tetragonal Ga₂SbP (I-42d), negative charge carriers (e⁻) by r2SCAN + SOC -> (S²σ/τ)_max at T = 600 K subject to abs(S) ≥ 100 μV/K 70 ×10¹⁰ W/(m K² s)
Ti2VAlC2 (P3m1) by MACE-MPA-0 (machine-learned potential) -> V/N 12.1 Å³ per atom
monoclinic Pt₃PdP₂Te₆ (C2/m) by PBEsol -> formation energy per atom -0.30 eV/atom
orthorhombic TlH₂SCl (Pmma) by r2SCAN+rVV10 -> energy above the convex hull 51 meV/atom, cohesive energy 2.82 eV/atom, calculated density 3.97 g cm⁻³, formation energy E_f calculated with spin–orbit coupling (SOC) -0.504 eV/atom
amorphous Ga₂O₃-doped In₂O₃ (5 mol% Ga₂O₃) by r2SCAN+rVV10 (remark: a learned potential made the glass) -> Cahill-Watson-Pohl minimum thermal conductivity at T = 300 K 0.86 W/m·K, Cahill-Pohl lower limit to the thermal conductivity at high T 0.94 W/m·K, longitudinal acoustic velocity 4.81 km/s, transverse elastic wave velocity 2.40 km/s
Sc2NiGa (P4/mmm) by PBEsol -> V/N 16.7 Å³ per atom
hexagonal Zn₃Ni₂Zr (P6/mmm) by r2SCAN -> modulus of elasticity in shear 67.3 GPa, elastic modulus 175 GPa, negative ratio of transverse to axial strain 0.30, calculated density 8.01 g cm⁻³, modulus of hydrostatic compression 148 GPa, elastic anisotropy index Aᵁ 0.05
orthorhombic Y₄CaSb₅ (Immm) by r2SCAN+rVV10 -> average interband contribution to Im(ε) in the 800–2500 nm range 14